DFT results

Ba3(BO3)P (space group P63/mmc), electrons by r²SCAN with spin–orbit coupling → maximum power factor divided by relaxation time at room temperature 8.8 ×10¹⁰ W/(m K² s), maximum power factor divided by relaxation time at 600 K 24 ×10¹⁰ W/(m K² s)
Mn4AuAlC2 (space group P-6m2) by r²SCAN → plasma frequency 1.57 eV, square root of the mean-square Fermi velocity 2.86 ×10⁵ m/s, ρλ 63.1 ×10⁻¹⁶ Ω m², minimum plasma frequency 1.48 eV, largest principal plasma frequency 1.73 eV, resistivity–mean free path product along the best axis 62.9 ×10⁻¹⁶ Ω m²
CdZnO2 (space group R3m) by r²SCAN → E_hull 100 meV atom⁻¹, cohesive energy per atom 3.40 eV atom⁻¹, calculated density 6.27 g/cc
V2O2IBr (space group Pmm2) by r²SCAN+U+rVV10 → E_hull 43 meV atom⁻¹, calculated density 4.88 g/cc, ΔHf (incl. SOC) -1.723 eV atom⁻¹